An interstitial hydrogen atom in ZnAg2SiS4 in Pc, no. 7 was studied in HSE, where its (+/-) transition level above the valence band equals 1.95 eV and its (+/-) transition level below the conduction band equals 1.00 eV. Within r2SCAN with HSE06 band edges, a missing silicon atom in Ti2La2SiO9 in C2/m, no. 12 is found to have a (3+/2+) triple donor level above the valence band of 0.94 eV, a (3+/2+) triple donor level below the conduction band of 3.31 eV, a (2+/+) double donor level above the valence band of 1.38 eV and a (2+/+) double donor level below the conduction band of 2.88 eV. Within r2SCAN with HSE06 band edges, oxygen on the nitrogen site in HfMgN2 in I4_1/amd, no. 141 (remark: further charges may be stable) is found to have a (+/0) donor level above the valence band of 1.78 eV and a (+/0) donor level below the conduction band of 0.00 eV. Nitrogen on the selenium site in ordered Hg0.25Zn0.75Se in Pmn2_1, no. 31 (site 4b at 0.24 0.66 0.36) was studied in r2SCAN+rVV10 with HSE06 band edges, where its (0/-) acceptor level above the valence band equals 0.06 eV and its (0/-) acceptor level below the conduction band equals 1.63 eV. An interstitial hydrogen atom in RbZn4B3O9 in P2/c, no. 13 was studied in HSE, where its (+/-) transition level above the valence band equals 3.70 eV and its (+/-) transition level below the conduction band equals 1.07 eV. Within HSE, O vacancy in Li5TaO5 in C2/m (site 4i at 0.16 0 0.82) is found to have a (2+/+) double donor level above the valence band of 3.83 eV, a (2+/+) double donor level below the conduction band of 1.54 eV, a (+/0) donor level above the valence band of 4.48 eV, a (+/0) donor level below the conduction band of 0.89 eV, a (0/-) acceptor level above the valence band of 5.01 eV and a (0/-) acceptor level below the conduction band of 0.36 eV. Within r2SCAN with HSE06 band edges, lithium on the mercury site in HgCu2SiTe2S2 in C2, no. 5 is found to have a (0/-) acceptor level above the valence band of 0.02 eV and a (0/-) acceptor level below the conduction band of 0.99 eV. Magnesium on the hafnium site complexed with silicon on the hafnium site in ordered Hf0.5Zr0.5O2 in Pc, no. 7 (an ordered alloy) was studied in r²SCAN (remark: the host may rearrange around Mg_Hf–Si_Hf(+1); a lower state of Mg_Hf–Si_Hf(+1) may be missing; the host may rearrange around Mg_Hf–Si_Hf(0)), where its (+/0) donor level above the valence band equals 0.10 eV. A missing oxygen atom in Ca3SbBO3 in P6_3/mmc, no. 194 was studied in HSE, where its (2+/+) double donor level above the valence band equals 0.61 eV, its (2+/+) double donor level below the conduction band equals 2.29 eV, its (+/0) donor level above the valence band equals 0.84 eV and its (+/0) donor level below the conduction band equals 2.06 eV. Within r2SCAN with HSE06 band edges, phosphorus on the sulfur site in ErNaS2 in R-3m, no. 166 (remark: 4f levels left out) is found to have a (2+/+) double donor level above the valence band of 0.47 eV, a (2+/+) double donor level below the conduction band of 2.79 eV, a (+/0) donor level above the valence band of 0.64 eV, a (+/0) donor level below the conduction band of 2.62 eV, a (0/-) acceptor level above the valence band of 1.25 eV and a (0/-) acceptor level below the conduction band of 2.01 eV. Nickel on the zinc site in Ga2ZnGeN4 in I-42m, no. 121 was studied in r2SCAN with HSE06 band edges (remark: further charges may be stable), where its (+/0) donor level above the valence band equals 1.09 eV and its (+/0) donor level below the conduction band equals 1.90 eV. Within HSE, an interstitial fluorine atom in amorphous hafnium-oxygen (33.3 at.% Hf and 66.7 at.% O) (mean over sites) (remark: this method failed its lab check; a learned potential made the glass) is found to have a (0/-) acceptor level above the valence band of 0.98 eV and a (0/-) acceptor level below the conduction band of 4.64 eV. Iodine on the tellurium site in TiGeTe6 in C2/m, no. 12 (site 4i at 0.35 0 0.98) was studied in HSE, where its (+/0) donor level above the valence band equals 0.56 eV and its (+/0) donor level below the conduction band equals 0.00 eV. Within HSE, a missing lithium atom in octalithium plumbate (Li8PbO6) in R-3, no. 148 (site 18f at 0.02 0.37 0.88) (remark: further charges may be stable) is found to have a (+/0) donor level above the valence band of 0.34 eV, a (+/0) donor level below the conduction band of 3.74 eV, a (0/-) acceptor level above the valence band of 0.60 eV and a (0/-) acceptor level below the conduction band of 3.48 eV. Within r2SCAN with HSE06 band edges, a sulfur interstitial in Ag2BaS2 in P-3m1, no. 164 is found to have a (0/2-) transition level above the valence band of 1.73 eV and a (0/2-) transition level below the conduction band of 0.24 eV. Within HSE, In on Ga's site in amorphous InGaZnO4 (mean over sites) (remark: this method failed its lab check; a learned potential made the glass) is found to have a (+/0) donor level above the valence band of 0.43 eV and a (+/0) donor level below the conduction band of 2.26 eV. Within r2SCAN with HSE06 band edges, a missing tellurium atom in SnPtTe in Pca2_1, no. 29 is found to have a (2+/+) double donor level above the valence band of 0.14 eV, a (2+/+) double donor level below the conduction band of 0.03 eV, a (+/0) donor level above the valence band of 0.16 eV and a (+/0) donor level below the conduction band of 0.01 eV. Sulfur on the phosphorus site in InSiP3 in Pnma, no. 62 (site 4c at 0.13 0.25 0.1) was studied in HSE, where its (+/0) donor level above the valence band equals 0.49 eV and its (+/0) donor level below the conduction band equals 0.01 eV. Within HSE, a titanium-on-tin antisite defect in SnTi2O6 in P-31m, no. 162 (remark: further charges may be stable) is found to have a (4+/0) transition level above the valence band of 1.00 eV and a (4+/0) transition level below the conduction band of 2.47 eV. Vanadium on the aluminum site in amorphous lanthanum-aluminum-oxygen (20 at.% La, 20 at.% Al and 60 at.% O) (mean over sites) was studied in HSE (remark: this method failed its lab check; a learned potential made the glass), where its (2+/+) double donor level above the valence band equals 1.74 eV, its (2+/+) double donor level below the conduction band equals 3.52 eV, its (+/0) donor level above the valence band equals 2.88 eV, its (+/0) donor level below the conduction band equals 2.39 eV, its (0/-) acceptor level above the valence band equals 4.43 eV and its (0/-) acceptor level below the conduction band equals 0.84 eV. Within r2SCAN with HSE06 band edges, Ni on Zn's site in ZnSb2O4 in P42/mbc is found to have a (+/0) donor level above the valence band of 0.85 eV and a (+/0) donor level below the conduction band of 2.78 eV. Silicon on the boron site in KCa4B3O9 in Ama2, no. 40 (site 4b at 0.25 0.33 0.82) was studied in r2SCAN with HSE06 band edges, where its (+/-) transition level above the valence band equals 4.69 eV and its (+/-) transition level below the conduction band equals 1.80 eV. A lanthanum-on-gallium antisite defect in GaCuLa2Se5 in Cmc2_1, no. 36 was studied in r2SCAN+rVV10 with HSE06 band edges, where its (+/0) donor level above the valence band equals 0.03 eV and its (+/0) donor level below the conduction band equals 1.37 eV. Fluorine on the sulfur site in SnGa4S7 in Pc, no. 7 (site 2a at 0.36 0.42 0.69) was studied in HSE, where its (+/-) transition level above the valence band equals 2.22 eV, its (+/-) transition level below the conduction band equals 1.02 eV, its (-/3-) transition level above the valence band equals 2.93 eV and its (-/3-) transition level below the conduction band equals 0.31 eV.